DFT results

TbAgGa₂ (No. 63) by r²SCAN => unit cell volume 309.4 Å³, number of atoms in the cell 16
WMoO6 (P21/c) by r²SCAN+U => unit cell volume 425.3 Å³, number of formula units Z 4, volume per atom 13.29 Å³
TaTe4 (P4/mcc) by SCAN => cell volume 294.6 Å³, number of atoms in the cell 10
YFe2SiP (I4mm) by r²SCAN+rVV10 => unit cell volume 140.2 Å³, number of atoms in the cell 10